Calculated properties

Task: estimate the Boltzmann equation in the hybrid HSE06 result for beta-chromium phosphate.
Answer: share of the lattice thermal conductivity that is tunnelling between modes in HSE06 at 300 K 0.84 % and mean width of the phonons, as a share of their frequency, in HSE06 at 300 K 0.7 %

Q: What does Boltzmann equation in the hybrid HSE06 give for Cu₃GeTa₂NbO₁₁ (space group C2/c, #15)?
A: The share of the lattice thermal conductivity that is tunnelling between modes in HSE06 at 300 K is 30 %, the ratio of the best direction's lattice thermal conductivity to the worst's at 300 K by the Boltzmann equation in HSE06 is 1.26, the lattice thermal conductivity in its worst direction at 300 K by the Boltzmann equation in HSE06 is 2.32 W/(m K), the mean width of the phonons, as a share of their frequency, in HSE06 at 300 K is 3.1 % and the mean lattice thermal conductivity at 300 K by the Boltzmann equation in HSE06 is 2.54 W/(m K).